First-principles data

Compound; Space group; System; Method; Remark; Result
Ru5Cu2Al3; P2/m; at 5 GPa; GGA-PBE; -; computed band gap Eg 0.00 eV
LaAlTe3; I-4m2; -; HSE; -; computed band gap Eg 0.00 eV
β-Sn; -; +1.6% biaxial strain in the (001) plane; WC; doubtful; energy difference ΔE with respect to the unstrained lattice 3.956 meV/atom
Ba2ThP2S; P-3m1; -; HSE; -; computed lowest direct bandgap 1.47 eV